When Ti2Ta2Mo in C2/m is calculated with r2SCAN, the reflectance (450 nm) is 50 %, the reflectance (550 nm) is 52 %, the reflectance (633 nm) is 56 % and the reflectance (650 nm) is 57 %. We ran r2SCAN on La₃Ag₂Ga₉ in Immm, no. 71 and found that its states at the Fermi level is 0.35 per eV per atom.